Task: estimate the r²SCAN+rVV10 result for Ga2TeSe2 (space group Cc).
Answer: electron density of states mass 0.15 m_e, effective density of conduction states at 300 K 1.4e+18 per cm³, distance to the next conduction band 0.43 eV, hole mass 0.71 m_e, hole density of states mass 1.5 m_e and effective density of valence states at 300 K 4.7e+19 per cm³

Task: estimate the r2SCAN result for Ca8MgN4 (space group I4/m).
Answer: mean Bader basin volume (Ca) 16.1 Å³, mean Bader basin volume (Mg) 64.4 Å³ and mean Bader basin volume (N) 22.8 Å³

Q: What does HSE06 give for C12H8BrCuN2 (space group P-1)?
A: The calculated band gap is 2.20 eV.

Q: What does HSE06 give for LiAs3O8 (space group C2/m)?
A: The calculated band gap is 3.46 eV.

Task: estimate the PBEsol result for MgZr2Rh (space group P4mm) (pressurized to 3 GPa).
Answer: lowest optical phonon at the zone centre (negative if imaginary) 132.8 cm⁻¹

Q: What does GAM give for the Pd3CuZn (110) surface (space group Cmcm) (film 7.9 angstroms in thickness)?
A: The work function is 4.47 eV.

Q: What does r2SCAN give for Na4HgNiO3 (space group P4/mmm)?
A: The formation energy is -1.13 eV/atom.

Task: estimate the r2SCAN result for GdPd2Al3 (space group P6/mmm).
Answer: quadrupole coupling size (Pd) 20.5 MHz, highest NQR line (Pd) 6.13 MHz, field gradient Vzz (Al) -1.95 ×10²¹ V/m², field gradient's asymmetry (Al) 0.54, quadrupole coupling size (Al) 6.92 MHz and highest NQR line (Al) 1.98 MHz

Q: What does r²SCAN+U give for Ra3U4O12 (space group C2/m)?
A: The energy above hull is 38 meV/atom and the density is 8.77 g/cm³.

Task: estimate the GFN1-xTB (tight binding) result for Pb3ZnSe2Te2 (space group R3m).
Answer: lowest optical phonon at the zone centre (negative if imaginary) 28.47 cm⁻¹

Q: What does PET-OMat-S+D3(BJ) (machine-learned potential) give for ordered Sr0.5Ca0.5O (space group R-3m)?
A: The volume is 15.4 Å³/atom.

Task: estimate the PBEsol result for CsBrF2 (space group R-3m) (+1.5% biaxial strain in the (0001) plane, other dimensions held).
Answer: calculated smallest direct gap 3.210 eV

Task: estimate the r²SCAN+rVV10 result for In4AsSe3 (space group I4/mmm).
Answer: resistivity times mean free path along worst axis 15.5 ×10⁻¹⁶ Ω m²

Task: estimate the PBEsol result for Hf2Mo (space group C2/m).
Answer: bulk modulus 142 GPa

Task: estimate the r2SCAN result for Sc2NiSn2 (space group C2/m).
Answer: volume 20.4 Å³/atom

Task: estimate the r2SCAN result for the MgTaN2 (101) surface (space group I4_1/amd) (top layer MgN, then TaN).
Answer: outer atoms move out from slab middle (Mg) 0.00 Å and outer atoms move out from slab middle (N) -0.09 Å